Simulation summary

| Crystal | Symmetry | Functional | Result |
|---|---|---|---|
| CoNi$_{5}$Pt$_{2}$ | I4/mmm | r2SCAN | principal EFG component V$_{zz}$ at the Co site 3.17 ×10²¹ V/m²; η of the EFG at Co 0.00; Co quadrupolar coupling magnitude 32.2 MHz; highest ν$_{NQR}$(Co) 6.89 MHz |
| BaAg$_{2}$SiTe$_{3}$S | Cm | r2SCAN+rVV10 | principal EFG component V$_{zz}$ at the Si site -1.49 ×10²¹ V/m²; η of the EFG at Si 0.50; principal EFG component V$_{zz}$ at the S site 9.77 ×10²¹ V/m²; η of the EFG at S 0.81; S quadrupolar coupling magnitude 16.4 MHz; highest ν$_{NQR}$(S) 9.05 MHz |
| SrPbCdO$_{2}$Cl$_{2}$ | Cm | r2SCAN | principal EFG component V$_{zz}$ at the Sr site 7.74 ×10²¹ V/m²; η of the EFG at Sr 0.15; Sr quadrupolar coupling magnitude 57.1 MHz; highest ν$_{NQR}$(Sr) 9.50 MHz; principal EFG component V$_{zz}$ at the Pb site 30.9 ×10²¹ V/m²; η of the EFG at Pb 0.97 |
| SrPd$_{3}$AuIn | P$\bar{6}$m2 | r2SCAN | principal EFG component V$_{zz}$ at the Sr site 2.67 ×10²¹ V/m²; η of the EFG at Sr 0.00; Sr quadrupolar coupling magnitude 19.7 MHz; highest ν$_{NQR}$(Sr) 3.29 MHz; principal EFG component V$_{zz}$ at the Pd site -7.99 ×10²¹ V/m² |
| Na$_{14}$LiBa$_{14}$N$_{6}$ | Fm$\bar{3}$m | r2SCAN | principal EFG component V$_{zz}$ at the Li site 0.00 ×10²¹ V/m²; principal EFG component V$_{zz}$ at the N site -0.58 ×10²¹ V/m²; η of the EFG at N 0.00; N quadrupolar coupling magnitude 0.288 MHz; highest ν$_{NQR}$(N) 0.216 MHz |
| LaPt$_{2}$B | P6$_{2}$22 | r2SCAN | principal EFG component V$_{zz}$ at the La site 7.01 ×10²¹ V/m²; La quadrupolar coupling magnitude 34.9 MHz; highest ν$_{NQR}$(La) 7.45 MHz; principal EFG component V$_{zz}$ at the B site 0.86 ×10²¹ V/m²; η of the EFG at B 0.73 |
| LiPr$_{2}$(CN$_{2}$)$_{2}$F$_{3}$ | C2/c | r2SCAN | principal EFG component V$_{zz}$ at the Li site 0.23 ×10²¹ V/m²; η of the EFG at Li 0.54; Li quadrupolar coupling magnitude 0.227 MHz; highest ν$_{NQR}$(Li) 0.119 MHz; principal EFG component V$_{zz}$ at the C site -4.08 ×10²¹ V/m²; η of the EFG at C 0.13 |
| Mo$_{12}$Ga$_{2}$AlSi | Pmmm | r2SCAN | principal EFG component V$_{zz}$ at the Ga site 0.02 ×10²¹ V/m²; principal EFG component V$_{zz}$ at the Al site 0.14 ×10²¹ V/m²; η of the EFG at Al 0.44; Al quadrupolar coupling magnitude 0.499 MHz; highest ν$_{NQR}$(Al) 0.145 MHz; principal EFG component V$_{zz}$ at the Si site -0.21 ×10²¹ V/m² |
| K2VBr4 | Cmmm | r2SCAN+U+rVV10 | principal EFG component V$_{zz}$ at the K site -2.03 ×10²¹ V/m²; η of the EFG at K 0.03; K quadrupolar coupling magnitude 2.96 MHz; highest ν$_{NQR}$(K) 1.48 MHz; principal EFG component V$_{zz}$ at the V site -1.15 ×10²¹ V/m²; η of the EFG at V 0.56 |
| Y2Zn16Si | R3m | r2SCAN | principal EFG component V$_{zz}$ at the Si site -5.08 ×10²¹ V/m²; η of the EFG at Si 0.00 |
| ordered Mg$_{2}$In$_{2.5}$Al$_{0.5}$ | P4/m | r2SCAN | principal EFG component V$_{zz}$ at the Mg site 0.20 ×10²¹ V/m²; η of the EFG at Mg 0.83; Mg quadrupolar coupling magnitude 0.962 MHz; highest ν$_{NQR}$(Mg) 0.262 MHz; principal EFG component V$_{zz}$ at the Al site -0.76 ×10²¹ V/m²; η of the EFG at Al 0.00 |
| Mg2ZnGa8 | P4/mmm | r2SCAN | principal EFG component V$_{zz}$ at the Mg site 0.25 ×10²¹ V/m²; η of the EFG at Mg 0.00; Mg quadrupolar coupling magnitude 1.21 MHz; highest ν$_{NQR}$(Mg) 0.364 MHz |
| LiCe(BH$_{4}$)$_{3}$Cl | I$\bar{4}$3m | r2SCAN | principal EFG component V$_{zz}$ at the B site -0.57 ×10²¹ V/m²; η of the EFG at B 0.15; B quadrupolar coupling magnitude 0.557 MHz; highest ν$_{NQR}$(B) 0.280 MHz; principal EFG component V$_{zz}$ at the Cl site -1.85 ×10²¹ V/m²; η of the EFG at Cl 0.00 |
| Ti$_{2}$RhPtCu$_{2}$Al$_{2}$ | P$\bar{4}$m2 | r2SCAN | principal EFG component V$_{zz}$ at the Ti site -0.11 ×10²¹ V/m²; η of the EFG at Ti 0.86; Ti quadrupolar coupling magnitude 0.667 MHz; highest ν$_{NQR}$(Ti) 0.132 MHz; principal EFG component V$_{zz}$ at the Rh site 0.07 ×10²¹ V/m²; η of the EFG at Rh 0.00 |
| Ti6CuBi2 | P-62m | r2SCAN | principal EFG component V$_{zz}$ at the Cu site 0.25 ×10²¹ V/m²; η of the EFG at Cu 0.75; Cu quadrupolar coupling magnitude 1.36 MHz; highest ν$_{NQR}$(Cu) 0.739 MHz; principal EFG component V$_{zz}$ at the Bi site 14.6 ×10²¹ V/m²; η of the EFG at Bi 0.11 |
| CsMgCoH$_{6}$ | P312 | r2SCAN | principal EFG component V$_{zz}$ at the H site 1.09 ×10²¹ V/m²; η of the EFG at H 0.43; H quadrupolar coupling magnitude 0.075 MHz; highest ν$_{NQR}$(H) 0.065 MHz |
| Cs$_{2}$CuMnS$_{4}$ | Fddd | r2SCAN+rVV10 | principal EFG component V$_{zz}$ at the Cs site 6.70 ×10²¹ V/m²; η of the EFG at Cs 0.81; Cs quadrupolar coupling magnitude 0.555 MHz; highest ν$_{NQR}$(Cs) 0.111 MHz; principal EFG component V$_{zz}$ at the Cu site -0.48 ×10²¹ V/m²; η of the EFG at Cu 0.24 |
| SrIr$_{2}$Sn$_{2}$ | I4/mmm | r2SCAN | principal EFG component V$_{zz}$ at the Sr site -4.95 ×10²¹ V/m²; η of the EFG at Sr 0.00; Sr quadrupolar coupling magnitude 36.5 MHz; highest ν$_{NQR}$(Sr) 6.08 MHz; principal EFG component V$_{zz}$ at the Sn site 8.44 ×10²¹ V/m²; η of the EFG at Sn 0.00 |
| C7H5N3O | P21/c | r2SCAN+rVV10 | principal EFG component V$_{zz}$ at the O site 19.4 ×10²¹ V/m²; η of the EFG at O 0.16; O quadrupolar coupling magnitude 12.0 MHz; highest ν$_{NQR}$(O) 3.58 MHz |
| Rb$_{2}$PuI$_{2}$Br$_{4}$ | C2/m | r2SCAN+U | principal EFG component V$_{zz}$ at the Rb site 0.46 ×10²¹ V/m²; η of the EFG at Rb 0.05; Rb quadrupolar coupling magnitude 1.48 MHz; highest ν$_{NQR}$(Rb) 0.742 MHz; principal EFG component V$_{zz}$ at the I site 18.9 ×10²¹ V/m²; η of the EFG at I 0.01 |
| ordered Ge$_{0.0625}$Si$_{0.9375}$ | P$\bar{1}$ | r2SCAN | principal EFG component V$_{zz}$ at the Ge site 2.13 ×10²¹ V/m²; η of the EFG at Ge 0.02; Ge quadrupolar coupling magnitude 10.1 MHz; highest ν$_{NQR}$(Ge) 1.68 MHz |
| SrCoRhP$_{2}$ | I$\bar{4}$m2 | r2SCAN | principal EFG component V$_{zz}$ at the Sr site -2.15 ×10²¹ V/m²; η of the EFG at Sr 0.03; Sr quadrupolar coupling magnitude 15.9 MHz; highest ν$_{NQR}$(Sr) 2.65 MHz; principal EFG component V$_{zz}$ at the Co site 0.17 ×10²¹ V/m²; η of the EFG at Co 0.14 |
| YMg$_{2}$Cu$_{3}$ | P6$_{3}$/mmc | r2SCAN | principal EFG component V$_{zz}$ at the Y site -0.75 ×10²¹ V/m²; η of the EFG at Y 0.00; principal EFG component V$_{zz}$ at the Mg site 0.91 ×10²¹ V/m²; η of the EFG at Mg 0.00; Mg quadrupolar coupling magnitude 4.38 MHz; highest ν$_{NQR}$(Mg) 1.31 MHz |
| Li$_{2}$PO$_{2}$N | Cmc2$_{1}$ | r2SCAN | principal EFG component V$_{zz}$ at the Li site -0.051 ×10²¹ V/m²; η of the EFG at Li 1; Li quadrupolar coupling magnitude 0.049 MHz; highest ν$_{NQR}$(Li) 0.028 MHz; principal EFG component V$_{zz}$ at the P site -0.65 ×10²¹ V/m²; η of the EFG at P 0.39 |
| NaAg$_{2}$PO$_{4}$ | I$\bar{4}$2m | r2SCAN | principal EFG component V$_{zz}$ at the P site -0.24 ×10²¹ V/m²; η of the EFG at P 0.00; principal EFG component V$_{zz}$ at the O site 8.04 ×10²¹ V/m²; η of the EFG at O 0.65; O quadrupolar coupling magnitude 4.98 MHz; highest ν$_{NQR}$(O) 1.40 MHz |
| ordered Mg$_{0.5}$Zn$_{1.5}$Cu | Cmcm | r2SCAN | principal EFG component V$_{zz}$ at the Mg site -1.62 ×10²¹ V/m²; η of the EFG at Mg 0.84; Mg quadrupolar coupling magnitude 7.81 MHz; highest ν$_{NQR}$(Mg) 2.12 MHz; principal EFG component V$_{zz}$ at the Cu site -3.33 ×10²¹ V/m²; η of the EFG at Cu 0.22 |
| Zr$_{6}$TiRh$_{5}$ | Immm | r2SCAN | principal EFG component V$_{zz}$ at the Ti site -0.46 ×10²¹ V/m²; η of the EFG at Ti 0.49; Ti quadrupolar coupling magnitude 2.73 MHz; highest ν$_{NQR}$(Ti) 0.572 MHz |
| ordered Hf$_{1.5}$Zr$_{0.5}$Si | Fmm2 | r2SCAN | principal EFG component V$_{zz}$ at the Zr site 2.96 ×10²¹ V/m²; η of the EFG at Zr 0.57; Zr quadrupolar coupling magnitude 12.6 MHz; highest ν$_{NQR}$(Zr) 3.58 MHz; principal EFG component V$_{zz}$ at the Si site 4.42 ×10²¹ V/m²; η of the EFG at Si 0.02 |
| Cu$_{2}$SbSe$_{3}$ | C2/m | r2SCAN+rVV10 | principal EFG component V$_{zz}$ at the Sb site -4.47 ×10²¹ V/m²; η of the EFG at Sb 0.42; Sb quadrupolar coupling magnitude 58.7 MHz; highest ν$_{NQR}$(Sb) 17.0 MHz |
| SrAl$_{2}$(SeO$_{3}$)$_{4}$ | P$\bar{1}$ | r2SCAN | principal EFG component V$_{zz}$ at the Sr site 3.36 ×10²¹ V/m²; η of the EFG at Sr 0.35; Sr quadrupolar coupling magnitude 24.8 MHz; highest ν$_{NQR}$(Sr) 4.09 MHz |
| Ti$_{6}$VGa | Amm2 | r2SCAN | principal EFG component V$_{zz}$ at the V site -2.46 ×10²¹ V/m²; η of the EFG at V 0.50; V quadrupolar coupling magnitude 3.10 MHz; highest ν$_{NQR}$(V) 0.647 MHz; principal EFG component V$_{zz}$ at the Ga site -1.03 ×10²¹ V/m²; η of the EFG at Ga 0.72 |
| Yb$_{3}$P$_{2}$S$_{8}$ | P$\bar{3}$m1 | r2SCAN+rVV10 | principal EFG component V$_{zz}$ at the P site 1.23 ×10²¹ V/m²; η of the EFG at P 0.00 |